DFT results

[MACE-MPA-0 (machine-learned potential)] TiNiPt2Al2 [Pm]: cell volume (6 atoms) = 86.30 Å³
[SG4] Ag3AsO4 (silver arsenate) [No. 218]: cell volume = 227.6 Å³, number of formula units Z = 2, volume per atom = 14.22 Å³
[r2SCAN+rVV10] LiTl2PaTe4 [P2/m]: unit cell volume = 263.0 Å³, number of formula units Z = 1, volume per atom = 32.87 Å³
[r²SCAN] TcRu [No. 187]: conventional cell volume (2 atoms) = 27.64 Å³, volume per atom = 13.82 Å³
[PBE0] ZnO [R3m]: unit-cell volume (hexagonal axes) = 357.6 Å³, number of atoms in the cell = 30
[r²SCAN] Mg5Pt11Ge2 [P4/mmm]: volume of the unit cell = 284.0 Å³, number of atoms in the cell = 18
[PBE+U] HfZrO4 [Pmma]: volume of the conventional unit cell = 255.4 Å³, number of atoms in the cell = 12
[MS-B86bl] LuSc3N4 [No. 187]: unit cell volume (8 atoms) = 114.5 Å³
[PBEsol] SnSi2O6 [No. 21]: unit cell volume = 292.7 Å³, number of formula units Z = 2
[GFN1-xTB (tight binding)] Al2PAs [No. 160]: volume of the conventional unit cell (hexagonal axes) = 257.4 Å³, number of formula units Z = 3
[r2SCAN+D3(BJ)-ATM] C7H10NO5P [No. 2]: cell volume V (48 atoms) = 430.2 Å³
[r²SCAN] K2Na2PtH6 [R-3m]: cell volume (hexagonal axes, 33 atoms) = 679.8 Å³
[PBEsol] Si3CO8 [No. 65]: unit cell volume = 181.8 Å³, number of atoms in the cell = 24
[LDA] D019 Ti3Sn: unit cell volume = 135.2 Å³, number of formula units Z = 2
[PET-OMat-S (machine-learned potential)] ZnSnBi2 [No. 122]: unit-cell volume = 581.6 Å³, number of formula units Z = 4
[PBEsol] ZnCdSn4O6 [No. 6]: unit cell volume = 209.3 Å³, number of formula units Z = 1
[MACE-MPA-0 (machine-learned potential)] TiSiC2 [No. 186]: cell volume (Z = 2) = 92.53 Å³, volume per atom = 11.57 Å³
[r2SCANh] Na2Ti3O7 (sodium trititanate) [No. 11]: conventional cell volume (24 atoms) = 287.3 Å³
[r²SCAN] Li2YPuS4 [P2/m]: unit-cell volume = 167.8 Å³, number of formula units Z = 1, volume per atom = 20.98 Å³
[vdW-DF-cx] wolframite-type ScTaO4 [P2/c]: volume of the unit cell = 139.1 Å³, number of atoms in the cell = 12, volume per atom = 11.60 Å³
[r²SCAN] MnZnP [P4/nmm]: unit cell volume = 86.46 Å³, number of atoms in the cell = 6
[r²SCAN] KLaHf2Se6 [No. 123]: volume of the unit cell = 278.1 Å³, number of formula units Z = 1
[r2SCANh] Na8Li3Au5O8 [No. 6]: unit-cell volume = 769.9 Å³, number of atoms in the cell = 48
[PBEsol] In2AgCuCl8 [No. 81]: unit cell volume (12 atoms) = 335.8 Å³